DFT results

formula & space group & case & theory & remark & result \\
\hline
cinnabar-type mercury selenide & - & antisite Hg on the Se sublattice & r2SCAN+rVV10 with HSE06 band edges & - & emission width at 300 K (hole capture at charge +1) 0.31 eV \\
SrLaAsSe & R3m & As vacancy & r2SCAN+rVV10 with HSE06 band edges & further charges may be stable & emission width at 300 K (electron capture at charge +3) 0.32 eV \\
RuP3 & P-1 & substitutional N impurity at the P site, atomic position 2i: 0.16, 0.78, 0.34 & r2SCAN with HSE06 band edges & - & emission width at 300 K (hole capture at charge -1) 0.26 eV \\
YCuW2O8 & P-1 & N on O's site, site 2i at 0.46 0.3 0.52 & r2SCAN with HSE06 band edges & further charges may be stable & emission width at 300 K (electron capture at charge 0) 0.42 eV \\
cubic scandium oxide & - & substitutional F impurity at the O site & HSE06 & - & emission width at 300 K (hole capture at charge 0) 0.69 eV \\
wurtzite magnesium telluride & - & substitutional F impurity at the Te site & r2SCAN+rVV10 with HSE06 band edges & further charges may be stable & emission width at 300 K (hole capture at charge -1) 0.52 eV \\
Rh2O3(II)-type alumina & - & substitutional Mg impurity at the Al site & r2SCAN with HSE06 band edges & further charges may be stable & emission width at 300 K (electron capture at charge 0) 0.85 eV \\
Lu6WO12 & R-3 & missing O atom, Wyck. 18f, x/a = 0.03, y/b = 0.22, z/c = 0.4 & r2SCAN with HSE06 band edges & further charges may be stable & emission width at 300 K (hole capture at charge +1) 0.67 eV \\
ferroelectric strontium bismuth tantalate & - & substitutional N impurity at the O site, at (0.16, 0.32, 0.48) on the 8b Wyckoff position & r2SCAN with HSE06 band edges & further charges may be stable & emission width at 300 K (electron capture at charge 0) 0.66 eV \\
Bi3(TeO6)(BO3) & P63 & Bi vacancy & r2SCAN with HSE06 band edges & further charges may be stable & emission width at 300 K (electron capture at charge -2) 0.68 eV \\
CaAlSiO4F & C2/c & F vacancy & r2SCAN with HSE06 band edges & - & emission width at 300 K (hole capture at charge 0) 0.89 eV \\
Ba3P6O6N8 & P-3 & substitutional Si impurity at the N site, at (x, y, z) = (0.02, 0.33, 0.4), Wyckoff 6g & r2SCAN with HSE06 band edges & - & emission width at 300 K (hole capture at charge -1) 0.62 eV \\
Al2Mo3O12 (aluminum molybdate) & Pbcn & substitutional Si impurity at the Al site & r2SCAN with HSE06 band edges & further charges may be stable & emission width at 300 K (hole capture at charge 0) 0.77 eV \\
Ca(N3)2 (calcium azide) & Fddd & substitutional O impurity at the N site, Wyck. 32h, x/a = 0.03, y/b = 0.31, z/c = 1.0 & r2SCAN with HSE06 band edges & - & emission width at 300 K (hole capture at charge -1) 0.75 eV \\
zircon-type scandium vanadate & I4_1/amd & substitutional Zr impurity at the Sc site & r2SCAN with HSE06 band edges & further charges may be stable & emission width at 300 K (hole capture at charge 0) 0.67 eV \\
ordered Hg0.25Zn0.75Se & Pmn2_1 & substitutional Fe impurity at the Zn site, at (0, 0.83, 0.49), Wyckoff 2a & r2SCAN+rVV10 with HSE06 band edges & further charges may be stable & emission width at 300 K (electron capture at charge +1) 0.24 eV \\
Mg4TeSe2S & P-4m2 & Te vacancy & r2SCAN+rVV10 with HSE06 band edges & - & emission width at 300 K (electron capture at charge +1) 0.52 eV \\
Li2ScIO6 & R3 & N on O's site, site 9b at 0.01 0.38 0.45 & r2SCAN with HSE06 band edges & - & emission width at 300 K (hole capture at charge -1) 0.70 eV \\
SrCaNF & R3m & C on N's site & r2SCAN with HSE06 band edges & further charges may be stable & emission width at 300 K (hole capture at charge -1) 0.53 eV \\
Ag2W2O7 (silver ditungstate) & P-1 & substitutional N impurity at the O site, atomic position 2i: 0.11, 0.14, 1.0 & r2SCAN with HSE06 band edges & - & emission width at 300 K (electron capture at charge 0) 0.35 eV \\
K2SrP4O12 & I-4 & K on Sr's site & r2SCAN with HSE06 band edges & further charges may be stable & emission width at 300 K (electron capture at charge 0) 0.88 eV \\
ordered Cd0.25Zn0.75Se & Amm2 & substitutional F impurity at the Se site, at (0.5, 0, 0.86) on the 2b Wyckoff position & r2SCAN+rVV10 with HSE06 band edges & - & emission width at 300 K (hole capture at charge -1) 0.38 eV \\
zinc-blende GaN & F-43m & N vacancy & r2SCAN with HSE06 band edges & - & emission width at 300 K (electron capture at charge +2) 0.53 eV \\
Ga2SbSe4 & P4/nnc & substitutional Br impurity at the Se site & r2SCAN+rVV10 with HSE06 band edges & - & emission width at 300 K (hole capture at charge -3) 0.24 eV \\